Simulation summary

r2SCAN+rVV10 with HSE06 band edges run on cubic SrTiO₃(110) with a monoclinic Ga₂Se₃(010) overlayer finished: valence band offset ΔEv (positive if lower in SrTiO₃) = 2.38 eV, conduction band offset ΔEc (positive if lower in SrTiO₃) = 1.10 eV
r2SCAN+rVV10 with HSE06 band edges run on orthorhombic BaSiO₃(001) with a cubic Li₃NbO₄(110) overlayer finished: valence band offset ΔEv (positive if lower in BaSiO₃) = 0.02 eV, conduction band offset ΔEc (positive if lower in BaSiO₃) = -0.96 eV